Computed values

| compound | symmetry | functional | result |
|---|---|---|---|
| WMoO6 | Pc | r2SCAN | cell volume V (16 atoms) 215.4 Å³ |
| Ca2PtH4 | I4/mmm | BEEF-vdW | cell volume V 178.9 Å³; number of formula units Z 2 |